First-principles data

When Pb4Sn3S6Se (Cm) is calculated with SCAN, the theoretical largest gap near EF is 0.555 eV and the theoretical HOMO-LUMO energy gap ΔEHL is 0.555 eV. When La2Ni3Si2 (C2/m) is calculated with r2SCAN meta-GGA, the spectral width of the hyperbolic regime is 0.00 eV and the ⟨ε2^inter⟩ (800–2500 nm) is 35. When Ho3Ni6Ga2 (Im-3m) is calculated with r2SCAN meta-GGA (remark: metallic, and in good metals electrons carry most of the heat), the Wiedemann–Franz estimate of κe at T = 300 K is 7.2 W m-1 K-1, the bulk/shear modulus ratio is 1.93, the longitudinal speed of sound is 4.47 km s⁻¹, the shear sound velocity is 2.48 km s⁻¹, the average speed of sound is 2.76 km s⁻¹, the TD is 330 K and the glass limit of κ_lat is 0.85 W m-1 K-1. When the (10-11) surface of YRh4Ga2Al (R-3m) (ending in Rh over Al and, on the other side, ending in Ga over Rh) is calculated with r2SCAN meta-GGA, the average surface formation energy is 1.87 J/m2 and the mean surface stress (fxx + fyy)/2 (tension positive) is 1.9 N/m. We ran r2SCAN+rVV10 on P11H3 (Cm) and found that its electron effective mass parallel to the layers is 0.58 m₀, its electron effective mass mn* (density of states) is 2.0 m₀, its CB effective density of states at 300 K is 7.2e+19 per cm³, its energy difference between the first and second conduction bands is 0.00 eV, its hole mass is 0.69 m₀ and its in-plane effective mass of holes is 0.51 m₀. We ran r2SCAN+SOC on a phosphorus substitutional on nitrogen (P_N) (6-fold site) in LaTaN2O (Fmm2) (substitution level 1/16) (remark: doubtful: it includes the strain energy of another functional's geometry) and found that its substitution energy E_sub is 2.96 eV. When K2NiF4-type Ca2SiO4 (I4/mmm) (+2% biaxial strain in the (100) plane) is calculated with optB86b-vdW, the minimum optical phonon frequency ω_min at the Γ point (imaginary modes negative) is 187.9 cm⁻¹. We ran r2SCAN meta-GGA on Zr3C2N (P-3m1) and found that its G is 182 GPa, its elastic modulus (E) is 435 GPa, its negative ratio of transverse to axial strain is 0.20, its mass per unit volume is 6.76 g/cm3, its bulk modulus B is 240 GPa and its universal anisotropy index (5G_V/GR + KV/KR − 6) is 0.00.